DFT results

InAl2Cl5F2 (space group C2/m); r2SCAN+rVV10; volume of the unit cell (Z = 4): 794.0 Å³; volume per atom: 19.85 Å³
Sc4InSbO (space group Cmcm); DFT (r2SCAN); volume of the unit cell: 565.0 Å³; number of formula units Z: 4
Al3AsSb2 (space group P3m1); BLYP; volume of the unit cell (6 atoms): 178.3 Å³
In2Ga5P7 (space group R3m); DFT (PBEsol); volume of the unit cell (hexagonal axes, Z = 3): 906.1 Å³
CsRbBr2I4 (space group R-3m); DFT (LDA); volume of the unit cell (hexagonal axes): 872.4 Å³; number of formula units Z: 3; volume per atom: 36.35 Å³
Ca3PCl3 perovskite; PET-OMAD-S (machine-learned potential); volume of the unit cell: 177.6 Å³; number of atoms in the cell: 7
Ca7CoPt24O48 (space group Cmmm); DFT (r2SCAN); volume of the unit cell (Z = 2): 1885 Å³
Zn2Ge5N8 (space group P-42m); DFT (r2SCAN); volume of the unit cell: 172.9 Å³; number of formula units Z: 1
MoTa2V3C3 (space group P3m1); DFT (r2SCAN); volume of the unit cell: 109.0 Å³; number of formula units Z: 1
Sc8Li3Mg (space group Cm); SevenNet-l3i5 (machine-learned potential); volume of the unit cell (Z = 2): 560.5 Å³
Li3CuGeS4 (space group P-42m); rev-vdW-DF2; volume of the unit cell (9 atoms): 158.9 Å³
HfMn3Li8 (space group P3m1); DFT (r2SCAN) (remark: not the ground state); volume of the unit cell: 203.0 Å³; number of formula units Z: 1; volume per atom: 16.92 Å³